With DFT (r2SCAN), we obtain for Zr3Co2AuAl3 (P-62m, no. 189) a G of 83.2 GPa, a Young's modulus of elasticity of 208 GPa, a transverse contraction ratio of 0.25, a volumetric mass density of 7.33 g/cm3, a bulk modulus (K) of 139 GPa and a universal anisotropic index of 0.41. Calculations on YRh2Pt (R-3m, no. 166) with DFT (r2SCAN) yield a G of 74.1 GPa, a Young's modulus of elasticity of 196 GPa, a transverse contraction ratio of 0.32, a volumetric mass density of 11.7 g/cm3, a bulk modulus (K) of 186 GPa and a universal anisotropic index of 0.51. Calculations on BaIr2BAs (I4mm, no. 107) with DFT (r2SCAN) yield a G of 60.3 GPa, a Young's modulus of elasticity of 151 GPa, a transverse contraction ratio of 0.25, a volumetric mass density of 10.4 g/cm3, a bulk modulus (K) of 93.3 GPa and a universal anisotropic index of 1.3. In experiments on MnS2 (Pa-3), the density is 3.46 g/cm³. In experiments on MnS2 (hauerite, Pa-3), the bulk modulus is 76 GPa (static compression). With r²SCAN+rVV10, we obtain for MnS2 (manganese disulfide) (P-3m1, no. 164) a G of 25.0 GPa, a Young's modulus of elasticity of 61.2 GPa, a transverse contraction ratio of 0.23, a volumetric mass density of 3.62 g/cm3, a bulk modulus (K) of 27.6 GPa and a universal anisotropic index of 5.9.